Simulation summary

Calculations on EuAl2Se4 (Cccm) with r2SCAN+rVV10 yield a bulk elastic modulus of 38 GPa.
In the lab, Cs2S (Pnma) shows a bulk modulus of 6.7 GPa. Calculations on Cs2S (Fm-3m) with r2SCAN yield a bulk elastic modulus of 15 GPa.
With r2SCAN+rVV10, we obtain for HfScSr2As4 (P2/m) a bulk elastic modulus of 70 GPa.
With r2SCAN, we obtain for Ir2MgB2 (Fddd) a bulk elastic modulus of 187 GPa.
Calculations on Mn8TaTi3 (P3m1) with r2SCAN yield a bulk elastic modulus of 92 GPa.
Calculations on Al5Ta3 (Cmmm) with SevenNet-0 (machine-learned potential) yield a bulk elastic modulus of 147 GPa.
Calculations on In4ZnTi5 (P4/mmm) with r2SCAN yield a bulk elastic modulus of 101 GPa.
Calculations on Ga3Al3Co2Ti4 (I4/mmm) with PET-OMat-S (machine-learned potential) yield a bulk elastic modulus of 126 GPa.
Calculations on Ca2SnN2 (C2/m) with PBEsol yield a bulk elastic modulus of 80 GPa.
Calculations on BaKAs (F-43m) with PET-OMat-S+D3(BJ) (machine-learned potential) yield a bulk elastic modulus of 24 GPa.
With r2SCAN+rVV10, we obtain for SnAs4Te7 (P-3m1) a bulk elastic modulus of 36 GPa.
With BEEF-vdW, we obtain for In2CuAsTe2 (I-4m2) a bulk elastic modulus of 41 GPa.
Calculations on Sn4Se5S (C2/m) with r2SCAN+rVV10 yield a bulk elastic modulus of 36 GPa.
Calculations on ordered Hf0.75Zr0.25C (Pmmm) with PET-OMAD-S (machine-learned potential) yield a bulk elastic modulus of 223 GPa.
Calculations on Ba2Mn3Bi2O2 (I4/mmm) with r2SCAN yield a bulk elastic modulus of 53 GPa.
With r2SCAN+U, we obtain for Fe3AsO6 (Cm) a bulk elastic modulus of 52 GPa.
With r2SCAN, we obtain for ScLaSi (I4/mmm) a bulk elastic modulus of 65 GPa.
Calculations on GaPd3Sc4 (R-3m) with r2SCAN yield a bulk elastic modulus of 112 GPa.
Calculations on Cr2Sc2Ba3As2O5 (I4/mmm) with r2SCAN yield a bulk elastic modulus of 85 GPa.
Calculations on C36 NbZn2 (P63/mmc) with r2SCAN yield a bulk elastic modulus of 156 GPa.
Calculations on Sc4SbAsSe2 (P2/m) with r2SCAN yield a bulk elastic modulus of 81 GPa.
Calculations on Pb2Ga4Ba3 (C2/m) with SevenNet-l3i5 (machine-learned potential) yield a bulk elastic modulus of 30 GPa.
With r2SCAN, we obtain for V5Se4 (I4/m) a bulk elastic modulus of 111 GPa.
With PBEsol, we obtain for Zn2BeMgSe4 (I-42m) a bulk elastic modulus of 63 GPa.
Calculations on MgPb3Sn2Te6 (P3m1) with PBEsol yield a bulk elastic modulus of 46 GPa.
With r2SCAN, we obtain for Sn5Ni5Nb4 (I-4) a bulk elastic modulus of 138 GPa.
Calculations on ScPt7Si2 (I4/mmm) with r2SCAN yield a bulk elastic modulus of 223 GPa.
Calculations on SnBiSbO6 (P-31c) with r2SCAN yield a bulk elastic modulus of 146 GPa.
Calculations on IrNiZr4Ge2Si2 (Cm) with PET-OMat-S (machine-learned potential) yield a bulk elastic modulus of 151 GPa.
Calculations on PtNiNb2Ge2 (Pmc21) (1/1 superlattice) with PET-OMat-S (machine-learned potential) yield a bulk elastic modulus of 193 GPa.
With r2SCAN, we obtain for Sc4S (R-3m) a bulk elastic modulus of 65 GPa.
Calculations on SnRhYb (P-62m) with r2SCAN yield a bulk elastic modulus of 102 GPa.